DFT results

AlCuFe₂ [No. 47] by DFT-PBEsol (remark: another spin order may be lower) → total spin moment per formula unit 4.47 μB
Gd2Pt2Cu3Zn5 [R3m] by r2SCAN+rVV10 → total spin moment per formula unit 0.16 μB
NaFeO2 [C2/m] by WC+U → total spin moment per formula unit 0.00 μB
Rh₇Sc [No. 225] by DFT-r2SCAN → total spin moment per formula unit 0.00 μB
Ag₃BF₄Te [No. 215] by r2SCAN+rVV10 → total spin moment per formula unit 0.00 μB
O₇PbV₂ [No. 167] by r2SCAN+U → total spin moment per formula unit 0.00 μB
MgNb₄SiSn₂ [No. 140] by DFT-r2SCAN → total spin moment per formula unit 0.00 μB
Ge₄Sc₂Ti₃ [No. 62] by DFT-r2SCAN → total spin moment per formula unit 2.11 μB
monoclinic Cu2SiS3 [Cc] by DFT-HSE06 → total spin moment per formula unit 0.00 μB
S₃SeZn₄ [No. 215] by r2SCAN+rVV10 → total spin moment per formula unit 0.00 μB
copper(I) tetrabromoaluminate (CuAlBr₄) [No. 112] by r2SCAN+rVV10 → total spin moment per formula unit 0.00 μB
nickel trifluoride (NiF₃) [No. 148] by PBEsol+SOC → total spin moment per formula unit 1.00 μB
GeHg₂Te₄ [No. 82] by r2SCAN+rVV10 → total spin moment per formula unit 0.00 μB
KN₂Ta [No. 166] by DFT-PBE → total spin moment per formula unit 0.00 μB
CaO₅Ru [No. 9] by DFT-r2SCAN (remark: the magnetic order is undecided) → total spin moment per formula unit 0.00 μB
CoFe₄IrSi₂ [No. 115] by DFT-r2SCAN → total spin moment per formula unit 10.46 μB
GeMn₄Nb₂Si [No. 123] by PBEsol+SOC (remark: another spin order may be lower) → total spin moment per formula unit 1.23 μB
Zn3Ru8Te19 [Pmn21] by r2SCAN+rVV10 → total spin moment per formula unit 0.00 μB
Al₅Co₄Si [No. 12] by DFT-r2SCAN → total spin moment per formula unit 0.00 μB
LiN₃Zr₂ [No. 12] by DFT-r2SCAN → total spin moment per formula unit 0.00 μB
Ge3SiO8 [P21/c] by HSEsol → total spin moment per formula unit 0.00 μB
zincblende manganese selenide [No. 216] by DFT (LDA) (remark: other calculations of this phase find no net moment) → total spin moment per formula unit 4.89 μB
Ti2PoO6 [Pbcn] by r2SCANh → total spin moment per formula unit 0.00 μB
Ca₃In₂P₄ [No. 58] by DFT-r2SCAN → total spin moment per formula unit 0.00 μB
Co8Sn [I4/mmm] by HSE03 → total spin moment per formula unit 14.18 μB
BaBiRh [No. 62] by DFT-r2SCAN → total spin moment per formula unit 0.00 μB
NaLiTe [P4/nmm] by HSE06+D3 → total spin moment per formula unit 0.00 μB
Au₁₁Ga₂₀K [No. 99] by r2SCAN+rVV10 → total spin moment per formula unit 0.00 μB
FeKNbTe₃ [No. 11] by r2SCAN+rVV10 → total spin moment per formula unit 2.00 μB
CuGd₃S₇Si [No. 173] by PBE+U (remark: other calculations of this phase find no net moment) → total spin moment per formula unit 21.0 μB
Co₄MgMn [No. 216] by DFT-r2SCAN → total spin moment per formula unit 10.73 μB
Ca₄O₅Sn [No. 25] by DFT-r2SCAN → total spin moment per formula unit 0.00 μB